DFT-r2SCAN gives MgCdS2 (magnesium cadmium sulfide) [I-42d, tetragonal] an isochoric heat capacity (50 K) of 25.6 J/(mol K), an isochoric heat capacity (100 K) of 51.6 J/(mol K), an isochoric heat capacity (200 K) of 80.0 J/(mol K), an isochoric heat capacity (298 K) of 90.0 J/(mol K), an isochoric heat capacity (600 K) of 97.2 J/(mol K) and an isochoric heat capacity (1000 K) of 98.8 J/(mol K).
PBEsol+DMFT gives PtS2Se2V [Pm, monoclinic] an electronic heat capacity coefficient γ of 16.314 mJ/(mol K²).
PBEsol+DMFT gives the (100) face of Zr4NiS8 (zirconium nickel sulfide) [C2/m, monoclinic] (4.2 Å thin film) an electronic heat capacity coefficient γ of 16.55 mJ/(mol K²).
DFT-PBEsol gives In4PAs2Sb [I-4] a lowest optical phonon at the zone centre (negative if imaginary) of 46.73 cm⁻¹, a mean linear thermal expansion coefficient at 300 K of 4.575 10⁻⁶/K, a mean Grüneisen parameter at 300 K of 0.547, a heat capacity at constant pressure at 300 K of 189.60 J/(mol K) and an entropy at 298.15 K of 310.80 J/(mol K).